SevenNet-0 (machine-learned potential) gives W2Co3Ni3 (R32) a cell volume (hexagonal axes, 24 atoms) of 290.1 Å³ and a volume per atom of 12.09 Å³.
optB88-vdW gives ScNi (Pm-3m) a unit cell volume of 31.26 Å³ and a number of formula units Z of 1.
DFT-HSE06 predicts that LaAu4Pb3 (P4/mmm) has a conventional cell volume (8 atoms) of 206.6 Å³.
DFT-PBEsol predicts that K2As4S7 (C2/c) has a conventional cell volume of 1266 Å³, a number of atoms in the cell of 52 and a volume per atom of 24.34 Å³.
DFT-r2SCAN gives Zr2RhAu3 (P4mm) a unit cell volume (Z = 1) of 108.8 Å³.
PBE+D3(BJ) gives zinc(II) oxide a volume of the unit cell (Z = 2) of 48.37 Å³.
r2SCAN+U gives CrRuO4 (I41md) a volume of the conventional unit cell of 246.2 Å³ and a number of formula units Z of 4.
PET-OMAD-S (machine-learned potential) predicts that spinel Y2ZnSe4 has a cell volume V (56 atoms) of 1462 Å³ and a volume per atom of 26.12 Å³.